{"compound": "hexagonal La₃CSb(112̄0)", "space_group": "P6₃/mmc", "method": "DFT (r2SCAN)", "surface energy [J m-2]": 0.64}
{"compound": "I222 Ag2BaSnS4(001) on Fm-3m PbSe(100)", "method": "r2SCAN+rVV10 with HSE06 band edges", "valence band discontinuity ΔEv (positive if higher in Ag₂BaSnS₄) [eV]": -0.45}
{"compound": "WMo2Ga8", "space_group": "C2/m", "method": "DFT (r2SCAN)", "absorptive part of the interband relative permittivity at 0.5 eV": 10, "absorptive part of the interband relative permittivity at 0.75 eV": 9.3, "absorptive part of the interband relative permittivity at 1 eV": 10, "absorptive part of the interband relative permittivity at 1.25 eV": 13, "absorptive part of the interband relative permittivity at 1.5 eV": 14, "absorptive part of the interband relative permittivity at 2 eV": 19}
{"compound": "tetragonal La₂Rh₃IrSn₄", "space_group": "P4̄m2", "method": "DFT (r2SCAN)", "real part ε1 of the complex permittivity for 633 nm light": 0.94, "imaginary part of the dielectric function at 633 nm": 15}